| Compound | Symmetry | Theory | Remark | Result |
|---|---|---|---|---|
| Sr2FeBiO6 | P4/mmm | DFT-PBEsol | - | cell volume 135.0 Å³; number of atoms in the cell 10 |
| BaPb2Te3 | Immm | DFT-PBEsol | - | conventional cell volume (Z = 2) 435.5 Å³ |
| ZnInAlS4 | R3m | DFT-PBE | - | conventional cell volume (hexagonal axes) 439.7 Å³; number of formula units Z 3; volume per atom 20.94 Å³ |
| Mn3Sn2 | Pnma | DFT-r2SCAN | - | unit cell volume (Z = 4) 369.2 Å³ |
| La2Mn3ZnGe4 | P-4m2 | DFT-r2SCAN | - | cell volume 196.9 Å³; number of formula units Z 1; volume per atom 19.69 Å³ |
| Ag2CdGeTe4 | I-4 | DFT-r2SCAN | - | volume of the conventional unit cell (16 atoms) 516.0 Å³ |
| perovskite-type CdVO3 | - | r2SCAN+U | - | conventional cell volume 213.4 Å³; number of formula units Z 4 |
| Mg3BeTe4 | P-43m | DFT-HSE06 | - | cell volume (Z = 1) 244.8 Å³ |
| B3 aluminium arsenide | - | DFT-PBEsol | - | volume of the conventional unit cell 182.7 Å³; number of formula units Z 4 |
| ZrTiCoPd | P4mm | SevenNet-l3i5 (machine-learned potential) | - | unit-cell volume (4 atoms) 64.76 Å³ |
| Heusler YAu2In | Fm-3m | AM05 | - | cell volume 327.1 Å³; number of atoms in the cell 16 |
| K6Cu5O6 | Cmmm | r2SCAN+U | - | cell volume (34 atoms) 664.4 Å³ |
| In5AlAs6 | P-4m2 | PET-OMat-S (machine-learned potential) | - | unit-cell volume (Z = 1) 342.2 Å³; volume per atom 28.52 Å³ |
| Zr3MoN4 | P-6m2 | DFT-PBE | - | cell volume V 92.55 Å³; number of formula units Z 1 |
| half-Heusler ZrPdGe | F-43m | DFT-r2SCAN | - | unit cell volume 231.0 Å³; number of atoms in the cell 12 |
| AuCu2Al3 | P4/mmm | SevenNet-l3i5 (machine-learned potential) | - | unit-cell volume (6 atoms) 87.19 Å³; volume per atom 14.53 Å³ |
| Ba3La2Sb4 | R3 | DFT-r2SCAN | - | unit cell volume (hexagonal axes) 3170 Å³; number of atoms in the cell 81; volume per atom 39.14 Å³ |
| InAlGe2 | P4/mmm | DFT-r2SCAN | - | volume of the unit cell 81.46 Å³; number of formula units Z 1; volume per atom 20.36 Å³ |
| BaSeO3 | P21/m | PET-OMat-S+D3(BJ) (machine-learned potential) | - | cell volume V 178.0 Å³; number of formula units Z 2; volume per atom 17.80 Å³ |
| dialuminum trisulfide | Imm2 | DFT-r2SCAN | - | volume of the conventional unit cell (Z = 2) 219.2 Å³; volume per atom 21.92 Å³ |
| InGa3Se3S | P3m1 | PBE+D3(BJ) | - | unit cell volume (8 atoms) 198.7 Å³ |
| La2YIn3Te6 | C2/m | DFT-HSE06 | - | volume of the conventional unit cell (Z = 2) 871.8 Å³ |
| BaZnSnSi2 | I-4m2 | rev-vdW-DF2 | - | unit cell volume (10 atoms) 243.5 Å³ |
| K2B2P2O7 | P-3m1 | r2SCAN+rVV10 | - | cell volume V 156.0 Å³; number of atoms in the cell 13 |
| TiWC2 | R-3m | DFT-r2SCAN | - | unit cell volume (hexagonal axes) 122.3 Å³; number of atoms in the cell 12; volume per atom 10.19 Å³ |
| Cs2IBr | R-3m | DFT-PBE | - | cell volume V (hexagonal axes) 663.6 Å³; number of formula units Z 3 |
| Au3In2Bi | C2/m | DFT-PBEsol | - | cell volume V (Z = 2) 260.6 Å³ |
| Ti4AuGaC2 | P-6m2 | HISS | - | unit cell volume (8 atoms) 107.6 Å³ |
| FeHg2Ga | P42/mnm | DFT-PBE | - | unit cell volume (16 atoms) 322.4 Å³ |
| Al4N2AsSb | Pmm2 | DFT-r2SCAN | doubtful: the k-mesh, or the interpolation on it, may be too coarse | unit cell volume (8 atoms) 131.6 Å³; volume per atom 16.45 Å³ |
| AlB4P5 | R3m | PET-MAD-S 1.6 (machine-learned potential) | - | conventional cell volume (hexagonal axes) 393.7 Å³; number of atoms in the cell 30; volume per atom 13.12 Å³ |
| Cd2AsI | I-42d | r2SCAN-L | - | unit cell volume (Z = 4) 549.5 Å³; volume per atom 34.34 Å³ |